monoclinic ordered SrMg₀.₅Zn₀.₅Cu₃ (C2/m, No. 12); DFT-r2SCAN; average volume per atom 19.8 Å3/atom
monoclinic SrMg₃Rh (P2₁/m, No. 11); DFT-r2SCAN; electronic DOS at the Fermi energy 0.52 per eV per atom
orthorhombic Ba₃GaAs₃ (Pnma, No. 62); r2SCAN+rVV10; principal component of the electric field gradient at the gallium site 2.03 ×10²¹ V/m²; asymmetry parameter η of the Ga EFG tensor 0.81; Ga NQCC (absolute value) 8.41 MHz; highest ν_NQR(Ga) 4.64 MHz
orthorhombic Y₃Ni(110) surface (Pnma, No. 62), t_film = 8.3 Å; DFT-PBEsol; ⟨dNN⟩ 2.625 Å; separation of the film's two opposite outermost atomic planes 6.651 Å; shortest interatomic distance 2.523 Å
monoclinic ordered NbRuSb₀.₅As₀.₅ (Pm, No. 6); DFT-r2SCAN; me* along [101] 0.29 m₀; me* along [101̄] 0.34 m₀; electron effective mass along the b axis 0.34 m₀
monoclinic BaSr₄Pd (C2/c, No. 15); DFT-r2SCAN; E_form -0.24 eV per atom
tetragonal RaSr₃Pd₂O₄F₄ (P4mm, No. 99); DFT-r2SCAN; plasma energy 1.81 eV; RMS Fermi velocity 2.75 ×10⁵ m/s; interconnect figure of merit ρλ 63.3 ×10⁻¹⁶ Ω m²; lowest plasma frequency ωp 0.01 eV; ωp,max 2.22 eV; resistivity–mean free path product along the best axis 42.2 ×10⁻¹⁶ Ω m²
orthorhombic CaCuScTe₂S (Cmcm, No. 63); DFT-r2SCAN; hull distance 70 meV atom⁻¹; atomisation energy per atom 4.32 eV per atom; crystallographic density Dx 5.11 g/cm³; formation energy E_f calculated with spin–orbit coupling (SOC) -1.394 eV per atom
monoclinic Rb₃Sr₂PaS₆ (C2/m, No. 12); r2SCAN+rVV10; mh* along a 2.0 m₀; b-axis hole effective mass 2.4 m₀; hole effective mass perpendicular to the ab plane 11 m₀
monoclinic NbPd₄Ge (C2/c, No. 15); DFT-r2SCAN; volume-normalized absorption cross section of a small nanosphere in water (400–700 nm) 11 μm²/μm³; volume-normalized absorption cross section of a small nanosphere in water (700–1350 nm) 4.2 μm²/μm³
orthorhombic K₄SnTe₂Se₂ (Pnma, No. 62); r2SCAN+rVV10; n-type DOS effective mass 0.46 m₀; electron effective density of states (Nc) at 300 K 7.9e+18 cm^-3; gap to the next-higher conduction band 0.11 eV; hole mass 1.5 m₀; m*_DOS,h 1.4 m₀; effective density of states at the valence band edge at 300 K 4.2e+19 cm^-3
MoSe₂/phosphorene bilayer; r2SCAN+rVV10 with HSE06 band edges (remark: this method failed a lab check: barrier for holes); valence band discontinuity ΔEv (positive if higher in phosphorene) 0.238 eV
B2 RhGa(111) surface, terminated by a half-occupied layer of Ga, with Rh beneath; DFT-r2SCAN; work function φ 4.43 eV
monoclinic La₂Ni₆AlSi (C2/m, No. 12); DFT-r2SCAN; lightness (L*) 81; a* value 0.00; b* 8; C*ab 8
monoclinic Sr₂Au₂TiSe₅ (C2/m, No. 12); optPBE-vdW; computed band gap 0.00 eV
R-3m Bi2Se3(0001) on Fm-3m ZrO2(111); r2SCAN+rVV10; work of separation 0.29 J m⁻²; smallest cross-interface atomic separation 3.11 Å; dipole potential step across the interface -0.09 eV
junction between Si₀.₀₉₃₇₅Ge₀.₈₇₅Sn₀.₀₃₁₂₅ and Ge, (001) orientation, at the in-plane lattice constant of Ge; HSE06 with spin–orbit coupling; conduction band discontinuity ΔEc (positive if higher in Ge) 0.009 eV; valence band discontinuity ΔEv (positive if higher in Si₀.₀₉₃₇₅Ge₀.₈₇₅Sn₀.₀₃₁₂₅) -0.025 eV; computed band gap Eg of Si₀.₀₉₃₇₅Ge₀.₈₇₅Sn₀.₀₃₁₂₅ 0.732 eV; computed band gap Eg of Ge 0.716 eV
trigonal SrSb₂O₆(101̄1)/monoclinic Nb₂O₅(100) interface; r2SCAN+rVV10; work of separation 1.28 J m⁻²; smallest cross-interface atomic separation 2.00 Å; dipole potential step across the interface -0.749 eV
monoclinic K₃In₄Br₈ (C2/m, No. 12); DFT-HSE06; largest absolute integrated magnetization in any In atomic sphere 0.34 μB
orthorhombic Cs₂AuTaS₄ (Fddd, No. 70); DFT-HSE06; computed minimum direct energy gap 3.36 eV; computed SOC-corrected band gap 3.11 eV; computed SOC-corrected minimum direct gap 3.29 eV
CdZn2S3 (Cc), Cr on Zn's site, site 4a at 0.0 0.25 0.5, in the growth that favours it most; r2SCAN with HSE06 band edges; defect formation energy at the valence band maximum (q = +2) -0.59 eV; defect formation energy at the valence band maximum (q = +1) -0.27 eV; defect formation energy at the valence band maximum (q = 0) 0.89 eV; defect formation energy at the valence band maximum (q = -1) 3.50 eV
monoclinic K₂Ru(NO)(NO₂)₂Cl₃ (P2₁/m, No. 11); r2SCAN shifted to the HSE06 gap; direct optical absorption onset E_onset at 1 μm⁻¹ 3.64 eV; computed E_onset − Eg 0.12 eV; direct optical absorption onset E_onset at 10 μm⁻¹ 4.05 eV; α at 589 nm (direct transitions only) 0.00 per μm; maximum theoretical PV efficiency for a 0.5-micrometer-thick absorber (direct absorption only) 0.6 %
orthorhombic lutetium tritelluride (Cmcm, No. 63); r2SCAN+rVV10; lightness (L*) 76; a* value 9; b* 28; C*ab 30
VMoSe4 (P-6m2); BEEF-vdW; largest single-site spin moment (m_max) 1.017 μB
PdCoO₂/SiGe(001) interface; DFT-r2SCAN; interfacial energy γ -3.91 J m⁻²
Sr2Ca3P4 (P21/c); HSE06 with spin–orbit coupling; undoped Seebeck coefficient at 900 K in the density-of-states scattering model -51 μV/K
SbSeCl (C2/m), sheet, 4 layers; r2SCAN+D3(BJ); cleaving energy 0.28 J m⁻²
orthorhombic Mn₅Rh₄Au₄Sn (Pmmn, No. 59); DFT-r2SCAN; modulus of rigidity (G) 51 GPa; E-modulus 138 GPa
monoclinic ordered W₀.₇₅Mo₀.₂₅Se₁.₇₅Te₀.₂₅ (Pm, No. 6), neutral vacancy on the tungsten sublattice (V_W) (site 3 of 3), 24-atom supercell, elemental reference states; DFT (LDA) (remark: doubtful: it includes the strain energy of another functional's geometry); formation energy 4.64 eV
hexagonal YPdAl (P6̄2m, No. 189); r2SCAN, intrinsic part, bands filled at 300 K; r2SCAN spin Hall conductivity with spin polarization parallel to the spin current 54 ħ/e S/cm; σSH (r2SCAN) 314 ħ/e S/cm
monoclinic CsScBr₄ (C2/c, No. 15); r2SCAN+rVV10; Sc NQCC (absolute value) 6.29 MHz; highest ν_NQR(Sc) 1.34 MHz
Li(110)–B-terminated aluminium diboride-structured YB₂(0001) interface; r2SCAN+rVV10; work of separation 3.96 J m⁻²; adhesion work (no more than twice the surface energy of the metal) 1.10 J m⁻²; equilibrium wetting angle θeq 0 °; interfacial separation 1.42 Å